Simulation summary

Within DFT (r2SCAN), monoclinic TaNb2Se4 [C2/m, no. 12] is found to have a Ta-site μ_spin magnitude (incl. SOC) of 0.49 μ_B. Within r2SCAN+rVV10, monoclinic Fr3Cu2Cl8 [C2/m, no. 12] is found to have a Cu-site μ_spin magnitude (incl. SOC) of 0.69 μ_B and a Cl-site μ_spin magnitude (incl. SOC) of 0.13 μ_B. orthorhombic La2MnSbO7 [Imma, no. 74] was studied in r2SCAN+U, where its Mn-site μ_spin magnitude (incl. SOC) equals 3.50 μ_B and its net spin moment with SOC equals 4.00 μB per formula unit. monoclinic Li2MgNpS4 [P2/m, no. 10] was studied in DFT (r2SCAN), where its Np-site μ_spin magnitude (incl. SOC) equals 2.76 μ_B. AgZrTeO6 [C2/c] was studied in DFT (r2SCAN), where its Ag-site μ_spin magnitude (incl. SOC) equals 0.46 μ_B. Within DFT (r2SCAN), monoclinic Na5AmNbP4 [Cc, no. 9] is found to have an Am-site μ_spin magnitude (incl. SOC) of 6.14 μ_B and a net spin moment with SOC of 6.85 μB per formula unit. Within DFT (r2SCAN), monoclinic Th8HfS17 [C2/m, no. 12] is found to have a Hf-site μ_spin magnitude (incl. SOC) of 0.18 μ_B and a net spin moment with SOC of 1.09 μB per formula unit. trigonal SrHgNiF6 [P-31c, no. 163] was studied in r2SCAN+U, where its Ni-site μ_spin magnitude (incl. SOC) equals 1.75 μ_B and its net spin moment with SOC equals 2.00 μB per formula unit. monoclinic Y5Sb2 [C2/c, no. 15] was studied in r2SCAN+rVV10, where its Y-site μ_spin magnitude (incl. SOC) equals 0.22 μ_B and its net spin moment with SOC equals 2.55 μB per formula unit. Within DFT (r2SCAN), K4NpO2(SO4)2Cl [P2/c] is found to have a Np-site μ_spin magnitude (incl. SOC) of 1.47 μ_B and a net spin moment with SOC of 1.90 μB per formula unit. orthorhombic PbBiFeTiO6 [Imm2, no. 44] was studied in r2SCAN+U, where its Fe-site μ_spin magnitude (incl. SOC) equals 3.76 μ_B. Within r2SCAN+rVV10, monoclinic KMnSbSe3 [P2_1/m, no. 11] is found to have a Mn-site μ_spin magnitude (incl. SOC) of 4.13 μ_B. tetragonal MnTh2N4 [I4/mmm, no. 139] was studied in DFT (r2SCAN), where its Mn-site μ_spin magnitude (incl. SOC) equals 2.28 μ_B. monoclinic LiPuI3 [P2_1/m, no. 11] was studied in r2SCAN+rVV10, where its Pu-site μ_spin magnitude (incl. SOC) equals 5.22 μ_B and its net spin moment with SOC equals 5.86 μB per formula unit. NiVTe4 [C2/m] was studied in r2SCAN+rVV10, where its V-site μ_spin magnitude (incl. SOC) equals 1.77 μ_B. monoclinic Li4MnHfO6 [C2, no. 5] was studied in r2SCAN+U, where its Mn-site μ_spin magnitude (incl. SOC) equals 2.63 μ_B and its net spin moment with SOC equals 3.00 μB per formula unit. Within DFT (r2SCAN), U2O2Cl5 [Cmmm] is found to have a U-site μ_spin magnitude (incl. SOC) of 1.15 μ_B and a net spin moment with SOC of 2.82 μB per formula unit. Within r2SCAN+U, monoclinic HgCoV2O7 [C2, no. 5] is found to have a Co-site μ_spin magnitude (incl. SOC) of 2.61 μ_B. Within DFT (r2SCAN), rhombohedral Hf2ZrTaCo8 [R3m, no. 160] is found to have a Hf-site μ_spin magnitude (incl. SOC) of 0.25 μ_B, a Zr-site μ_spin magnitude (incl. SOC) of 0.22 μ_B, a Ta-site μ_spin magnitude (incl. SOC) of 0.15 μ_B, a Co-site μ_spin magnitude (incl. SOC) of 1.37 μ_B and a net spin moment with SOC of 8.74 μB per formula unit. trigonal RbTlNiBr6 [P312, no. 149] was studied in r2SCAN+U+rVV10, where its Ni-site μ_spin magnitude (incl. SOC) equals 1.64 μ_B and its net spin moment with SOC equals 2.00 μB per formula unit. Within r2SCAN+rVV10, monoclinic NpHf2Se6 [C2/m, no. 12] is found to have a Np-site μ_spin magnitude (incl. SOC) of 2.86 μ_B. tetragonal Tl2Ba3SrCu2HgO10 [I4mm, no. 107] was studied in DFT (r2SCAN), where its Cu-site μ_spin magnitude (incl. SOC) equals 0.46 μ_B. Pb2CuPuO8 [C2/m] was studied in DFT (r2SCAN), where its Cu-site μ_spin magnitude (incl. SOC) equals 0.56 μ_B and its Pu-site μ_spin magnitude (incl. SOC) equals 1.60 μ_B. Within r2SCAN+U, monoclinic PbNi(SO4)2 [C2/m, no. 12] is found to have a Ni-site μ_spin magnitude (incl. SOC) of 1.74 μ_B.